First-principles data

Q: What does DFT (PBEsol) give for inverse spinel magnesium orthostannate (Imma)?
A: The wavenumber of the lowest-lying optical phonon at the Brillouin zone centre (negative if imaginary) is 116.6 cm^-1, the average high-frequency dielectric constant is 3.538 and the mean long-wavelength refractive index is 1.881.

Q: What does r2SCAN meta-GGA give for CrNNb (P4/nmm) (-1% uniaxial strain along [001])?
A: The wavenumber of the lowest-lying optical phonon at the Brillouin zone centre (negative if imaginary) is 142.7 cm^-1.

Task: estimate the DFT (PBEsol) result for inverse perovskite InNTi<sub>3</sub>.
Answer: wavenumber of the lowest-lying optical phonon at the Brillouin zone centre (negative if imaginary) 171.1 cm^-1

Task: estimate the MACE-MPA-0 (machine-learned potential) result for Ga3BNAs3 (Cm).
Answer: wavenumber of the lowest-lying optical phonon at the Brillouin zone centre (negative if imaginary) 54.08 cm^-1

Q: What does DFT (PBEsol) give for tantalum heminitride (P6<sub>3</sub>/mmc) (on the lattice of Mo2N)?
A: The wavenumber of the lowest-lying optical phonon at the Brillouin zone centre (negative if imaginary) is 41.87 cm^-1.

Task: estimate the r2SCAN+rVV10 result for B1 lead monoselenide (+6.75% shear strain between [110] and [001]).
Answer: wavenumber of the lowest-lying optical phonon at the Brillouin zone centre (negative if imaginary) 14.16 cm^-1

Task: estimate the MACE-MPA-0 (machine-learned potential) result for AuBaPSr (F-43m).
Answer: wavenumber of the lowest-lying optical phonon at the Brillouin zone centre (negative if imaginary) 67.99 cm^-1

Q: What does SevenNet-0 (machine-learned potential) give for HgPb<sub>2</sub>STe<sub>2</sub> (I4/mmm)?
A: The wavenumber of the lowest-lying optical phonon at the Brillouin zone centre (negative if imaginary) is -73.65 cm^-1.

Task: estimate the r2SCAN meta-GGA result for lithium hexahydridoplatinate(IV) (Fm-3m) (+2.4% biaxial strain in the (001) plane).
Answer: wavenumber of the lowest-lying optical phonon at the Brillouin zone centre (negative if imaginary) -110.7 cm^-1, average high-frequency dielectric constant 3.760, mean long-wavelength refractive index 1.939 and refractive index difference n<sub>e</sub> − n<sub>o</sub> -0.001

Q: What does HSE06 hybrid DFT give for Ca2TlIO6 (R3)?
A: The wavenumber of the lowest-lying optical phonon at the Brillouin zone centre (negative if imaginary) is 66.45 cm^-1.

Task: estimate the DFT (PBEsol) result for ordered Ge<sub>0.8</sub>Sn<sub>0.2</sub>S<sub>0.2</sub>Se<sub>0.8</sub> (R3m) (+0.75% uniaxial strain along [1-100]).
Answer: wavenumber of the lowest-lying optical phonon at the Brillouin zone centre (negative if imaginary) 44.75 cm^-1

Task: estimate the PET-OMat-S (machine-learned potential) result for MgSe<sub>2</sub>Sn<sub>3</sub>Te<sub>2</sub> (R3m).
Answer: wavenumber of the lowest-lying optical phonon at the Brillouin zone centre (negative if imaginary) 36.35 cm^-1

Task: estimate the r2SCAN+D3(BJ) result for tetragonal Ti₂SiPTe₂ (P-4m2) (fixed Hf₂SiPTe₂ cell).
Answer: wavenumber of the lowest-lying optical phonon at the Brillouin zone centre (negative if imaginary) 63.69 cm^-1

Task: estimate the PET-OMat-S (machine-learned potential) result for HgZn3Se4 (R3m).
Answer: wavenumber of the lowest-lying optical phonon at the Brillouin zone centre (negative if imaginary) 26.75 cm^-1

Q: What does HSE06 hybrid DFT give for Ba2Ag2S2Se (C2/m) (+3% biaxial strain in the (001) plane)?
A: The wavenumber of the lowest-lying optical phonon at the Brillouin zone centre (negative if imaginary) is 38.64 cm^-1.

Q: What does DFT (PBEsol) give for ordered TiTa<sub>0.5</sub>Nb<sub>1.5</sub> (P3m1)?
A: The wavenumber of the lowest-lying optical phonon at the Brillouin zone centre (negative if imaginary) is 51.98 cm^-1, the phonon-limited basal-plane resistivity at 300 K is 71.96 μΩ·cm, the e-ph resistivity at 300 K (I ∥ c) is 42.31 μΩ·cm, the electron-phonon interaction constant lambda is 1.346 and the 300 K electron mean free path is 1.604 nm.